Calculated properties

We ran MACE-MPA-0 (machine-learned potential) on MoFe3Co intermetallic (Cm) and found that its unit-cell volume is 123.2 Å³ and its number of formula units Z is 2. We ran hybrid DFT (HSE06) on BaZrCu (P4/nmm) and found that its unit-cell volume is 170.0 Å³ and its number of formula units Z is 2. We ran PET-MAD-S 1.6 (machine-learned potential) on TiMoN2 (titanium molybdenum nitride) (P-3m1) and found that its unit-cell volume is 39.59 Å³ and its number of formula units Z is 1. When NaCuS (sodium copper sulfide) (P63/mmc) is calculated with DFT (r2SCAN), the unit-cell volume (6 atoms) is 105.8 Å³ and the volume per atom is 17.64 Å³.